{"formula": "ordered Mg0.5Hg0.5PbAs2", "sg": "I-4", "xc": "TM", "conventional cell volume (16 atoms) [Å³]": 467.9}
{"formula": "Na4CuAuAs2", "sg": "Pmma", "xc": "r²SCAN+rVV10", "conventional cell volume (Z = 2) [Å³]": 340.8}
{"formula": "AgCrTiS4", "sg": "P1", "xc": "DFT (r2SCAN)", "conventional cell volume (28 atoms) [Å³]": 555.0}
{"formula": "Y3MgWRh4", "sg": "I4mm", "xc": "DFT (r2SCAN)", "conventional cell volume (Z = 2) [Å³]": 336.1}
{"formula": "GaAl5P6", "sg": "Pmm2", "xc": "DFT (PBEsol)", "conventional cell volume [Å³]": 245.0, "number of formula units Z": 1}
{"formula": "ordered HgS0.8Te0.2", "sg": "I-4m2", "xc": "SevenNet-0 (machine-learned potential)", "conventional cell volume (20 atoms) [Å³]": 578.2}
{"formula": "PbTaSe2", "sg": "P-6m2", "xc": "BLYP", "conventional cell volume (4 atoms) [Å³]": 107.1}
{"formula": "Cu8ZnIn2", "sg": "Immm", "xc": "DFT (r2SCAN)", "conventional cell volume (Z = 2) [Å³]": 303.4, "volume per atom [Å³]": 13.79}
{"formula": "Cd4SeTe3", "sg": "I-42m", "xc": "Stillinger-Weber (force field)", "conventional cell volume [Å³]": 517.0, "number of formula units Z": 2}
{"formula": "SnNi2SeS2", "sg": "C2/m", "xc": "PET-OMat-S (machine-learned potential)", "conventional cell volume (24 atoms) [Å³]": 434.2}
{"formula": "K3NaAu8", "sg": "P3m1", "xc": "DFT (PBE)", "conventional cell volume (12 atoms) [Å³]": 278.3}
{"formula": "Na4Pd9Sn3", "sg": "Pm-3m", "xc": "DFT (r2SCAN)", "conventional cell volume [Å³]": 277.4, "number of formula units Z": 1}
{"formula": "CdAlCrO4", "sg": "P4122", "xc": "r²SCAN+U", "conventional cell volume [Å³]": 306.3, "number of atoms in the cell": 28}
{"formula": "tetragonal BaTiO3", "sg": "P4mm", "xc": "HSE06+D3", "conventional cell volume (Z = 1) [Å³]": 61.95}
{"formula": "Ba2Sb2As", "sg": "Fmmm", "xc": "DFT (PBE)", "conventional cell volume (40 atoms) [Å³]": 1392}
{"formula": "Tl3CoCl5", "sg": "I4/mcm", "xc": "r²SCAN+U", "conventional cell volume [Å³]": 1023, "number of formula units Z": 4}
{"formula": "ordered Ba0.8Sr0.2Zn", "sg": "P4/mmm", "xc": "DFT (PBEsol)", "conventional cell volume (10 atoms) [Å³]": 309.4}
{"formula": "Ca3Hf2O7", "sg": "Cmc2_1", "xc": "HSEsol", "conventional cell volume [Å³]": 625.0, "number of formula units Z": 4}
{"formula": "InAlBP3", "sg": "Cm", "xc": "DFT (PBEsol)", "conventional cell volume [Å³]": 220.7, "number of atoms in the cell": 12, "volume per atom [Å³]": 18.39}
{"formula": "BaSrBiCl", "sg": "P4/mmm", "xc": "BLYP", "conventional cell volume [Å³]": 165.4, "number of atoms in the cell": 4}
{"formula": "Ni4AgCuBi2", "sg": "Pm", "xc": "DFT (PBEsol)", "conventional cell volume (8 atoms) [Å³]": 125.0}
{"formula": "Mg6S5Se", "sg": "C2/m", "xc": "PET-OMAD-S (machine-learned potential)", "conventional cell volume [Å³]": 428.6, "number of formula units Z": 2}
{"formula": "In3Sn", "sg": "Immm", "xc": "DFT (r2SCAN)", "conventional cell volume (8 atoms) [Å³]": 214.2}
{"formula": "Sc4AuCu2Zn", "sg": "R-3m", "xc": "WC", "conventional cell volume (hexagonal axes) [Å³]": 422.7, "number of formula units Z": 3}
{"formula": "InAl3O6", "sg": "Cm", "xc": "DFT (r2SCAN)", "conventional cell volume [Å³]": 201.4, "number of formula units Z": 2}
{"formula": "Au4Si", "sg": "Im-3m", "xc": "DFT (LDA)", "conventional cell volume [Å³]": 186.9, "number of formula units Z": 2, "volume per atom [Å³]": 18.69}
{"formula": "Sc3Cd2AgSn3", "sg": "Amm2", "xc": "DFT (PBE)", "conventional cell volume [Å³]": 417.6, "number of formula units Z": 2}
{"formula": "Co2IrZn", "sg": "P4/mmm", "xc": "hybrid DFT (HSE06)", "conventional cell volume [Å³]": 52.73, "number of formula units Z": 1}
{"formula": "Ba4Cr2WMoO12", "sg": "R-3m", "xc": "r²SCAN+U", "conventional cell volume (hexagonal axes) [Å³]": 780.0, "number of formula units Z": 3}
{"formula": "BaSiC", "sg": "P2", "xc": "DFT (r2SCAN)", "conventional cell volume [Å³]": 948.2, "number of atoms in the cell": 36}
{"formula": "Pt2CoNi5", "sg": "Immm", "xc": "DFT (PBEsol)", "conventional cell volume (Z = 2) [Å³]": 188.5}
{"formula": "Al3GaBP5", "sg": "Cm", "xc": "GFN1-xTB (tight binding)", "conventional cell volume (20 atoms) [Å³]": 392.2, "volume per atom [Å³]": 19.61}